DFT results

VTiSiC3 (P3m1)
functional: HSE06 hybrid DFT
wavenumber of the lowest-lying optical phonon at the Brillouin zone centre (negative if imaginary): 112.4 cm-1

Cd5HgSe4Te2 (P3m1)
functional: r2SCAN meta-GGA
wavenumber of the lowest-lying optical phonon at the Brillouin zone centre (negative if imaginary): 17.82 cm-1

Hf3MnP4 (P3m1)
functional: r2SCAN meta-GGA
wavenumber of the lowest-lying optical phonon at the Brillouin zone centre (negative if imaginary): 88.44 cm-1

Cs3K2AgSb2 (R-3m), (0001)-plane biaxial strain: -3%
functional: r2SCAN meta-GGA
wavenumber of the lowest-lying optical phonon at the Brillouin zone centre (negative if imaginary): 40.39 cm-1

CuAu-ordered In0.5Ga0.5P (P-4m2), (001)-plane biaxial strain: +1.2%
functional: DFT (PBEsol)
wavenumber of the lowest-lying optical phonon at the Brillouin zone centre (negative if imaginary): 80.16 cm-1

ordered Mg0.2Cd0.4Zn0.4O (R3m), (10-10)-plane biaxial strain: +1%
functional: r2SCAN meta-GGA
wavenumber of the lowest-lying optical phonon at the Brillouin zone centre (negative if imaginary): 33.15 cm-1

SrSnHgO2I2 (Cm)
functional: DFT (PBEsol)
wavenumber of the lowest-lying optical phonon at the Brillouin zone centre (negative if imaginary): 38.15 cm-1
average electronic part of the relative permittivity: 6.291
directionally averaged long-wavelength refractive index: 2.508

ordered In0.25Ga0.25Al0.5N (C2/m)
functional: DFT (PBEsol)
wavenumber of the lowest-lying optical phonon at the Brillouin zone centre (negative if imaginary): 141.8 cm-1